Computed values

Formula; Functional; Result
face-centered cubic Au(111) deposited on monoclinic ScNbO4(010); r2SCAN+rVV10; "shortest distance across 2.51 Å; interface dipole 0.57 eV"
rhombohedral Bi2Te3(0001) deposited on rhombohedral B(10-11); r2SCAN+rVV10; shortest distance across 2.21 Å
zinc-blende BN(110) deposited on trigonal AlPO4(10-10); r2SCAN+rVV10; shortest distance across 1.48 Å
cubic ScS(100) deposited on SiO2(100) [I-42d]; r2SCAN+rVV10; shortest distance across 1.87 Å
body-centered cubic V(100) deposited on cubic RuSi(100); r2SCAN+rVV10; "shortest distance across 2.28 Å; interface dipole -0.850 eV"
orthorhombic ScSi(010) deposited on cubic InSb(110); r2SCAN+rVV10; "shortest distance across 2.62 Å; interface dipole -1.79 eV"
trigonal SiO2(01-11) deposited on rhombohedral GeTe(11-20); r2SCAN+rVV10; shortest distance across 1.84 Å
P63/mmc Sr(0001) on P63/mmc Zr2N2S(0001); r2SCAN+rVV10; "shortest distance across 2.57 Å; interface dipole -1.10 eV"
tetragonal KrF2(112) deposited on trigonal SiO2(01-11), coincidence cell 2; r2SCAN+rVV10; shortest distance across 1.57 Å
SiO2(100) [P4_12_12] deposited on tetragonal InGaP2(100) [zincblende (110)]; r2SCAN+rVV10; shortest distance across 1.66 Å
Imm2 Cu2GeTe3(101) on P-3m1 CaCd2As2(0001); r2SCAN+rVV10; "shortest distance across 2.50 Å; interface dipole 1.00 eV"
Cmcm Fe3Al2Si4(001) on Pnma MoO3(100); r2SCAN+rVV10; "shortest distance across 1.75 Å; interface dipole -2.54 eV"